At the CHGNet 0.3.0 (machine-learned potential) level, BaLaNiAsO$_{6}$ (Cm) (remark: without LO-TO splitting) shows a highest Γ-point phonon frequency of 643 1/cm.